Calculated properties

Within CHGNet 0.3.0 (machine-learned potential), Th$_{2}$SbN$_{2}$ in I4/mmm (-1% biaxial strain in the (001) plane) is found to have an energy relative to the unstrained cell of 1.936 meV/atom and a mean in-plane stress, positive in tension of -1.410 GPa.

TaNbAs2 in Imm2 (+2.4% biaxial strain in the (100) plane) was studied in MACE-MPA-0+D3(BJ) (machine-learned potential), where its energy relative to the unstrained cell equals 19.07 meV/atom and its mean in-plane stress, positive in tension equals 7.222 GPa.

Ba$_{2}$TiSnO$_{6}$ in P4/mmm (-2.25% biaxial strain in the (001) plane) was studied in PBEsol, where its energy relative to the unstrained cell equals 15.74 meV/atom and its mean in-plane stress, positive in tension equals -8.542 GPa.

B1 KF (+1% biaxial strain in the (001) plane) was studied in PBEsol+D3(BJ), where its energy relative to the unstrained cell equals 1.086 meV/atom and its mean in-plane stress, positive in tension equals 0.923 GPa.

Within LDA, Cd$_{2}$HgS$_{3}$ in I$\bar{4}$m2 (-2% biaxial strain in the (001) plane) is found to have an energy relative to the unstrained cell of 3.287 meV/atom and a mean in-plane stress, positive in tension of -1.036 GPa.

Within MACE-MPA-0 (machine-learned potential), Li2TaNbO6 in R-3 (-1.5% uniaxial strain along [11-20]) is found to have an energy relative to the unstrained cell of 1.718 meV/atom and a uniaxial stress, positive in tension of -3.319 GPa.

α-GeTe in R3m (-1% uniaxial strain along [1-100]) was studied in PBE, where its energy relative to the unstrained cell equals 0.681 meV/atom and its uniaxial stress, positive in tension equals -0.626 GPa.

zinc-blende AlP (+1.6% uniaxial strain along [001]) was studied in GFN1-xTB (tight binding), where its energy relative to the unstrained cell equals 1.176 meV/atom and its uniaxial stress, positive in tension equals 1.095 GPa.